When Ti₂SiMoC₄ (No. 156) is calculated with GGA-PBEsol, the volume of the conventional unit cell is 194.1 Å³ and the number of atoms in the cell is 16. We ran SevenNet-0 (machine-learned potential) on HfZrRe₂Si₂ (No. 6) and found that its volume of the conventional unit cell is 290.2 Å³ and its number of atoms in the cell is 18. We ran HSEsol on SrTaO3 (Imma) and found that its unit cell volume (20 atoms) is 254.8 Å³ and its volume per atom is 12.74 Å³. We ran GGA-PBEsol on Ba₄Zn₆TlGaSn₈ (No. 121) and found that its unit cell volume (Z = 2) is 1028 Å³ and its volume per atom is 25.70 Å³.